Within DFT (r2SCAN), Zr6Ni7Sn6 (space group P3m1) is found to have a magnetic moment per atom of 0.00 μB per atom.

The (010) surface of AgCd2BS4 (space group Pmn21) was studied in DFT (r2SCAN), where its γ_surf equals 0.29 J/m^2.

Within PET-OMat-S+D3(BJ) (machine-learned potential), ordered Cd0.4Zn0.6S0.2Se0.8 (space group R3m) (remark: without LO-TO splitting) is found to have a highest-frequency Γ mode without LO–TO splitting of 316 cm^-1.

Within vdW-DF2, BaCuBi (space group P-6m2) is found to have a lowest zone-center optical phonon frequency (negative if imaginary) of 56.05 cm^-1.